First-principles data

r²SCAN+DMFT at 600 K with no U on the anions and a fixed double counting, paramagnetic, from the conductivity under 0.5 eV run on CuNi3O6 (space group P-1), double counting: fixed, bands: r2scan, kelvin: 600, wavelength: 5000 finished: plasma energy ħω_p from σ1(ω) below 0.5 eV in dynamical mean-field theory = 2.49 eV
r²SCAN+DMFT at 600 K with a fixed double counting, paramagnetic, from the conductivity under 0.5 eV run on Mn4Al11 (space group P-1) finished: plasma energy ħω_p from σ1(ω) below 0.5 eV in dynamical mean-field theory = 2.07 eV
r²SCAN+DMFT at 600 K with a fixed double counting, paramagnetic, from the conductivity under 0.5 eV run on Hf2MnCo5B2 (space group P4/mbm) finished: plasma energy ħω_p from σ1(ω) below 0.5 eV in dynamical mean-field theory = 3.40 eV